DFT results

compound	space group	theory	result
Cu2Cd3(PO4)4	P1	Boltzmann equation in r2SCAN+U	relative contribution of phonon coherences to the lattice thermal conductivity at 300 K (BTE, r2SCAN+U) 15.71 %; ratio of maximum to minimum directional lattice thermal conductivity at 300 K from the Boltzmann transport equation with r2SCAN+U 1.66; κ_lat along the lowest-conductivity axis (T = 300 K, BTE, r²SCAN+U) 1.53 W m-1 K-1; average phonon linewidth-to-frequency ratio at 300 K from the Boltzmann transport equation with r2SCAN+U 2.54 %; average lattice thermal conductivity at 300 K from the Boltzmann transport equation with r2SCAN+U 1.95 W m-1 K-1
CuBe4CoO6	R-3m	Boltzmann equation in r2SCAN+U	relative contribution of phonon coherences to the lattice thermal conductivity at 300 K (BTE, r2SCAN+U) 0.18 %; ratio of maximum to minimum directional lattice thermal conductivity at 300 K from the Boltzmann transport equation with r2SCAN+U 4.48; κ_lat along the lowest-conductivity axis (T = 300 K, BTE, r²SCAN+U) 37.36 W m-1 K-1; average phonon linewidth-to-frequency ratio at 300 K from the Boltzmann transport equation with r2SCAN+U 0.25 %; average lattice thermal conductivity at 300 K (r2SCAN+U) 124.1 W m-1 K-1
LiNbO3-type manganese titanate	-	Boltzmann equation in r2SCAN+U	relative contribution of phonon coherences to the lattice thermal conductivity at 300 K (BTE, r2SCAN+U) 7.32 %; average phonon linewidth-to-frequency ratio at 300 K from the Boltzmann transport equation with r2SCAN+U 2.30 %